Computed values

SrAuP [P-6m2], (11-20) surface, 6.4 Å film by r²SCAN+SOC => conduction band minimum below the vacuum level 3.7 eV